Simulation summary

## LiGa3 (space group I4/mmm, no. 139), no spin
r²SCAN results
crystallographic density D_x: 5.56 g/cm³
cohesion energy: 2.67 eV atom⁻¹
total DOS at the Fermi energy: 0.274 per eV per atom

## LiPb2NbO5 (space group Pmm2, no. 25)
vdW-DF-cx results
crystallographic density D_x: 7.37 g/cm³

## LiPt2In (space group I4/mmm, no. 139)
r²SCAN results
crystallographic density D_x: 13.74 g/cm³
energy above the convex hull of competing phases: -59 meV/atom
cohesion energy: 4.53 eV atom⁻¹
total DOS at the Fermi energy: 0.26 per eV per atom

## Sr2Ni5O12 (space group P-1, no. 2), no spin
r2SCAN+rVV10 results
crystallographic density D_x: 4.87 g/cm³
cohesion energy: 4.74 eV atom⁻¹